Simulation summary

When Ca2GaAlSi2 (Imm2) is calculated with r²SCAN+rVV10, the unit cell volume is 256.3 Å³, the number of formula units Z is 2 and the volume per atom is 21.36 Å³. We ran PET-OMat-S (machine-learned potential) on SrTiO3 (STO) (Amm2) and found that its unit cell volume is 123.5 Å³ and its number of formula units Z is 2. When BaAl2TiO6 (P4/mmm) is calculated with PET-OMat-S (machine-learned potential), the unit cell volume (10 atoms) is 106.3 Å³. We ran r²SCAN on YRh3 (P63/mmc) and found that its unit cell volume (24 atoms) is 410.4 Å³ and its volume per atom is 17.10 Å³. We ran r²SCAN on LaRu2B2 (Fddd) and found that its unit cell volume (Z = 8) is 604.8 Å³. When ordered Ge0.75Si0.25O2 (Pmm2) is calculated with GGA-PBE, the unit cell volume is 223.5 Å³ and the number of atoms in the cell is 24. When high quartz (silica) is calculated with LDA, the unit cell volume (Z = 3) is 123.7 Å³. When TiSiO4 (titanium orthosilicate) (Cmmm) is calculated with LDA, the unit cell volume (Z = 2) is 106.6 Å³. We ran PET-OMAD-S (machine-learned potential) on GaBSb2 (P-4m2) and found that its unit cell volume is 90.89 Å³, its number of formula units Z is 1 and its volume per atom is 22.72 Å³. When ordered Ta0.5Nb0.5P (Imm2) is calculated with PET-MAD-S 1.6+D3(BJ) (machine-learned potential), the unit cell volume is 124.6 Å³ and the number of atoms in the cell is 8. We ran PBE0 on CsCuS6 (P-1) and found that its unit cell volume (Z = 4) is 903.0 Å³ and its volume per atom is 28.22 Å³. We ran GGA-PBE on HfSiO4 (hafnium silicate) (I-4m2) and found that its unit cell volume (Z = 2) is 136.4 Å³. We ran r²SCAN on Cu2ZnTiS4 (Pma2) and found that its unit cell volume is 331.7 Å³ and its number of atoms in the cell is 16. We ran r²SCANh on PbTeSe3 (P21/c) and found that its unit cell volume is 633.6 Å³ and its number of formula units Z is 4. We ran r²SCAN+D3(BJ) on CH3F (P21/c) and found that its unit cell volume is 177.3 Å³ and its number of atoms in the cell is 20. We ran rVV10 on Al2Se5 (C2/m) and found that its unit cell volume is 359.7 Å³ and its number of formula units Z is 2. We ran r²SCANh on MnGe23O48 (C2) and found that its unit cell volume (144 atoms) is 1958 Å³. We ran PET-MAD-S 1.6 (machine-learned potential) on In2AlP3 (I-4m2) and found that its unit cell volume is 286.3 Å³ and its number of formula units Z is 2. We ran GGA-PBE on PbFCl (P63/mmc) and found that its unit cell volume is 131.7 Å³ and its number of atoms in the cell is 6. We ran r²SCAN on MoAl (P4/mmm) and found that its unit cell volume is 30.34 Å³ and its number of atoms in the cell is 2. We ran PET-OMat-S (machine-learned potential) on YNiSi2 (Amm2) and found that its unit cell volume (8 atoms) is 153.0 Å³ and its volume per atom is 19.12 Å³. When ScTiAg4 (P4/mmm) is calculated with GGA-PBEsol, the unit cell volume is 103.1 Å³ and the number of atoms in the cell is 6. When EuZn2P2 (P-3m1) is calculated with HSEsol, the unit cell volume is 97.90 Å³ and the number of formula units Z is 1. We ran r²SCAN on cubic ruthenium tetroxide and found that its unit cell volume is 624.4 Å³, its number of formula units Z is 8 and its volume per atom is 15.61 Å³. When TaHfSe4 (P-6m2) is calculated with r²SCAN+D3(BJ), the unit cell volume is 139.7 Å³, the number of formula units Z is 1 and the volume per atom is 23.28 Å³. We ran GGA-PBEsol on Al3BN2P2 (P-4m2) and found that its unit cell volume is 102.8 Å³ and its number of atoms in the cell is 8. When Ge (germanium) is calculated with LDA, the unit cell volume is 174.9 Å³ and the number of atoms in the cell is 8. When La2Pd6Ge (Fm-3m) is calculated with r²SCAN, the unit cell volume is 693.7 Å³ and the number of formula units Z is 4. When ZnIn3PTeSe3 (P1) is calculated with HSE, the unit cell volume is 258.5 Å³, the number of atoms in the cell is 9 and the volume per atom is 28.72 Å³. When K2P4O11 (Fdd2) is calculated with r²SCAN, the unit cell volume is 2211 Å³ and the number of formula units Z is 8. We ran r²SCAN on Th3Mn (Cmcm) and found that its unit cell volume is 457.3 Å³ and its number of atoms in the cell is 16. We ran LDA on antifluorite potassium selenide (Fm-3m) and found that its unit cell volume (12 atoms) is 413.0 Å³.